Computed values

| crystal | symmetry | theory | remark | hole mass (harmonic mean over directions) [m_e] |
|---|---|---|---|---|
| monoclinic Al2Ga3N3As2 | C2 | AM05 | doubtful | 1.407 |